Simulation summary

Formula & Space group & System & Theory & Result \\
\hline
Ga2AlNSb2 & Imm2 & - & PET-MAD-S 1.6 (machine-learned potential) & lowest zone-centre optic mode frequency (negative when imaginary) 66.95 cm-1 \\
HgP$_2$ & Pna2$_1$ & under uniaxial strain of +1.5% in the [001] direction, other dimensions fixed & GGA-PBEsol & lowest zone-centre optic mode frequency (negative when imaginary) 41.51 cm-1 \\
Zr$_6$N & P$\bar{3}$1m & - & HSE06 & lowest zone-centre optic mode frequency (negative when imaginary) 126.8 cm-1 \\
lithium aluminum diselenide & P$\bar{3}$m1, no. 164 & - & PET-OMAD-S (machine-learned potential) & lowest zone-centre optic mode frequency (negative when imaginary) 128.8 cm-1 \\
bismuthinite (Bi$_2$S$_3$) & - & (100) in-plane biaxial strain of -0.75% & r2SCAN+D3(BJ) & lowest zone-centre optic mode frequency (negative when imaginary) 19.68 cm-1 \\
cubic ZrO$_2$ & Fm$\bar{3}$m & - & WC & lowest zone-centre optic mode frequency (negative when imaginary) 244.3 cm-1 \\
SrMgAg$_2$Zn$_2$ & P$\bar{3}$m1 & - & PET-OMAD-S (machine-learned potential) & lowest zone-centre optic mode frequency (negative when imaginary) 62.72 cm-1 \\
ZrTiPd & P4/nmm & (001) in-plane biaxial strain of -0.8% & GGA-PBEsol & lowest zone-centre optic mode frequency (negative when imaginary) 86.93 cm-1 \\
ordered HfZn$_{0.5}$Cd$_{0.5}$ & P4/mmm & - & GGA-PBEsol & lowest zone-centre optic mode frequency (negative when imaginary) 82.60 cm-1; phonon resistivity ρ$_{ph}$ perpendicular to c at T = 300 K 20.77 μΩ·cm; c-axis electron-phonon resistivity at 300 K 36.08 μΩ·cm; λ$_{ep}$ 0.442; electron mean free path at 300 K 5.500 nm \\
SiSe$_2$ & P$\bar{3}$m1 & - & vdW-DF3-opt2 & lowest zone-centre optic mode frequency (negative when imaginary) 126.5 cm-1 \\
ZrHfNbN$_3$ & P3m1 & (0001) in-plane biaxial strain of -1.5% & GGA-PBEsol & lowest zone-centre optic mode frequency (negative when imaginary) 126.0 cm-1 \\
V$_2$Cu$_2$C & R$\bar{3}$m & - & GGA-PBEsol & lowest zone-centre optic mode frequency (negative when imaginary) 101.1 cm-1 \\
ordered YHf$_{0.5}$Ti$_{1.5}$Ir$_2$ & C222 & under uniaxial strain of +1.6% in the [100] direction, other dimensions fixed & r²SCAN & lowest zone-centre optic mode frequency (negative when imaginary) 62.86 cm-1 \\
WSi & P4/nmm & +2% uniaxial strain along [100], other dimensions held & GGA-PBEsol & lowest zone-centre optic mode frequency (negative when imaginary) 165.1 cm-1 \\
Ba$_2$InO$_3$Br & P4/nmm & (001) in-plane biaxial strain of +1% & r2SCAN+D3(BJ) & lowest zone-centre optic mode frequency (negative when imaginary) 39.10 cm-1; ε$_∞$ (isotropic average) 4.016; orientationally averaged refractive index in the long-wavelength limit 2.004 \\
ordered Rb$_{0.5}$Na$_{0.5}$Br & R$\bar{3}$m & - & r²SCAN & lowest zone-centre optic mode frequency (negative when imaginary) 70.51 cm-1; ε$_∞$ (isotropic average) 2.581; orientationally averaged refractive index in the long-wavelength limit 1.607; Δn (n$_e$ − n$_o$) 0.012 \\
Sc$_2$CSe & P6$_3$/mmc & - & PET-OMAD-S (machine-learned potential) & lowest zone-centre optic mode frequency (negative when imaginary) 107.8 cm-1 \\
TaWPd$_2$ & P4mm & - & PET-MAD-S 1.6 (machine-learned potential) & lowest zone-centre optic mode frequency (negative when imaginary) 121.2 cm-1 \\
K2PdCu2Cl8 & C2/m & - & GGA-PBEsol & lowest zone-centre optic mode frequency (negative when imaginary) -84.60 cm-1 \\
Na$_3$Au$_2$Br & P4/mmm & - & MACE-MPA-0 (machine-learned potential) & lowest zone-centre optic mode frequency (negative when imaginary) 32.09 cm-1 \\
ordered Cd$_{0.2}$Zn$_{0.8}$S$_{0.6}$Te$_{0.4}$ & R3m & (11$\bar{2}$0) in-plane biaxial strain of +1.5% & r²SCAN & lowest zone-centre optic mode frequency (negative when imaginary) 29.29 cm-1 \\
Ta7Pd6 & R-3m & - & EAM (force field) & lowest zone-centre optic mode frequency (negative when imaginary) 28.18 cm-1 \\
Mg$_4$LaY & F$\bar{4}$3m & - & HSEsol & lowest zone-centre optic mode frequency (negative when imaginary) 72.41 cm-1 \\
AgHf$_2$Ti & P4/mmm & - & r²SCAN & lowest zone-centre optic mode frequency (negative when imaginary) 90.19 cm-1 \\